Computed values

At the DFT (PBEsol) level, BeZnSeTe [R3m] shows an entropy at 298.15 K of 123.88 J/(mol K).
According to a learned potential, harmonic, on a structure that the potential relaxed and DFT didn't, Mg2ZrBr6 [P3m1] has an edge ratio ν_high/ν_low of the lowest-lying vibrational band gap predicted by an ML potential (1 for a gapless spectrum) of 1.15, an EZP (ML potential) of 29.4 meV per atom and a MLIP vibrational entropy S_vib at 298 K of 320.4 J/(mol K).
According to a learned potential, quasi-harmonic to first order, at constant pressure, on a structure that the potential relaxed and DFT didn't, pyrite-type OsTe2 has a Cp at 300 K (MLIP) of 71.4 J/(mol K).
At the PBEsol, harmonic level, Cs2AgYCl6 [Fm-3m] shows a harmonic lattice entropy at 298 K from PBEsol phonons of 487 J/(mol K), a minimum phonon wavenumber over wave vectors that double the unit cell (DFT-PBEsol, negative when imaginary) of 15 1/cm, a highest zone-centre vibrational frequency in PBEsol neglecting LO–TO splitting of 295 1/cm, a mean vibrational frequency calculated with the PBEsol functional of 107 1/cm, a ZPE (PBEsol) of 19.9 meV per atom and an upper bound over lower bound of the lowest phononic bandgap from DFT-PBEsol (taken as 1 without a gap) of 1.5.